{"compound": "HgZnSe₂", "space_group": "I4̄2d", "method": "Stillinger-Weber (force field)", "unit cell volume [Å³]": 405.2, "number of formula units Z": 4, "volume per atom [Å³]": 25.32}